r²SCAN predicts that Mg2SrO3 (space group Immm) (evaluated at temperature T = 300 K) has a median phonon mean free path for heat conduction of 12 nm, a median phonon group velocity (heat-carrying modes) of 3.9 km s⁻¹ and a median phonon scattering time for heat-carrying modes of 3.8 ps.
GGA-PBEsol predicts that Mg6SO3Se2 (space group P1) (under biaxial strain of +1% in the (100) plane) has a calculated E_g of 1.56 eV.
r²SCAN gives neutral Va(B) in Ni3MgB2 (space group P6_422) (B-rich) an E_form of 1.66 eV.
r²SCAN with HSE06 band edges predicts that Sn(i) in SnCa2O4 (space group Pbam) (remark: further charges may be stable) has a luminescence band width at 300 K for capture of a hole by the defect with charge +3 of 0.76 eV.
HSE predicts that C on O's site next to Zr on Al's site in alpha-Al2O3 (space group R-3c) (remark: C_O–Zr_Al(+7) has rearranged away from the named sites; C_O–Zr_Al(+7) may not be converged; the host may rearrange around C_O–Zr_Al(+7)) has a total magnetization for charge state q = +7 of 0 Bohr magnetons.
r²SCAN predicts that the (01-12) surface of SrHf(BO3)2 (space group R-3) (ending in O over B, O, O and SrHf) has an unoccupied surface-state position below the conduction band edge of 0.46 eV and a direction-averaged surface stress (tensile positive) of 0.5 N/m.
HSE gives C on As's site in MgHgSn2As4 (space group I-4) an acceptor ionization energy (-/0) of 0.01 eV and a charge-state transition level (-/0) under the CBM of 0.44 eV.
r²SCAN gives InNi2La2 (space group P4/mbm) an imaginary part of the interband dielectric function averaged over 800–2500 nm of 41.4, an average C_abs/V of a small sphere in water (λ = 700–1350 nm) of 5.3 μm² per μm³ and an average C_abs/V of a small sphere in water (λ = 400–700 nm) of 17.2 μm² per μm³.
r²SCAN predicts that ferroelectric Sn2P2S6 has a total magnetic moment per atom of 0.00 μB per atom.
r²SCAN with HSE06 band edges predicts that V on Mg's site in MgZn3S4 (space group I-42m) has a 0–0 transition energy for hole capture starting from charge state 0 of 2.12 eV, a Franck–Condon relaxation energy on hole trapping by the 0 charge state of 0.55 eV, a mean phonon energy ħω for hole capture at q = 0 of 33 meV, a S (Huang–Rhys, lower bound) for h⁺ capture at q = 0 of 16.7, a crossing-point barrier for nonradiative multiphonon hole capture by the center in charge state 0 of 1.14 eV and a photoluminescence peak energy for radiative recombination of a valence-band hole with the defect in charge state 0 of 1.58 eV.
r²SCAN predicts that Ca2MgSbBi (space group Cmc2_1) has a volume of 30.7 A^3/atom.
r²SCAN+rVV10 gives a (031)-oriented surface of AuNaKSb (space group Pmmn) an E_surf of 0.46 J/m^2.
r²SCAN+rVV10 predicts that ScPSe2S2 (space group P-1) has a bulk modulus K of 25 GPa.
r²SCAN+rVV10 gives C10H6N2S2 (space group C2/c) a conduction-band effective mass of 1.00 m₀.
r²SCAN+D3 predicts that α-Cr2Zr (remark: in the listed cell's axes, as a mean over any domains of the calculated I4_1/amd structure) has a C11 of 152 GPa, a C12 of 33.6 GPa, a C13 of 33.6 GPa, a C33 of 152 GPa, a C44 of 60.1 GPa and a C66 of 60.1 GPa.
PET-OMAD-S (machine-learned potential) predicts that MgPd2Au (space group C2/m) has a max. Γ phonon freq. (computed cell) of 252.6 cm^-1.
r²SCAN gives ZrHf2Ge (space group Cmcm) an ε_1 at 633 nm of -0.48 and an imaginary permittivity ε″ at 633 nm of 24.
r²SCAN+rVV10 predicts that ZnCaBaP2 (space group Cmc2_1) (remark: without LO-TO splitting) has a highest-frequency Γ mode without LO–TO splitting of 295 cm^-1.
r²SCAN predicts that GaCu2Zr2 (space group Immm) has a free-carrier plasma energy without interband screening of 4.23 eV, a lowest unscreened intraband plasma energy over electric-field directions of 3.69 eV, an energy of the lowest-lying plasmon of 15.14 eV, a plasmonic quality factor −ε_1/ε_2 at 633 nm of 0.41, a solar absorptance α_s (opaque) of 39 % and a VLT (10 nm film) of 30 %.
r²SCAN gives AlGaNb6 (space group Pm-3) an ε_1 at 633 nm of -1.2 and an imaginary permittivity ε″ at 633 nm of 29.
r²SCAN gives TaZr3 (space group Pmmn) an ε_1 at 633 nm of -3.8 and an imaginary permittivity ε″ at 633 nm of 18.
r²SCAN+rVV10 gives amorphous Al61Mg17P14Si8 oxide (remark: a learned potential made the glass) a phonon heat capacity C_v(500 K) in the harmonic approximation of 1.01 kJ/(kg K) and a phonon heat capacity C_v(600 K) in the harmonic approximation of 1.06 kJ/(kg K).
GGA-PBEsol predicts that Fe2C (space group I4/mcm) (at 12 GPa) has a volume of 8.1 A^3/atom.
r²SCAN with HSE06 band edges predicts that Va(Au) in SnAu3P7 (space group P2_1/m) (2e Wyckoff site, (x, y, z) = (0.07, 0.25, 0.32)) has an acceptor ionization energy (-/0) of 0.02 eV and a charge-state transition level (-/0) under the CBM of 0.46 eV.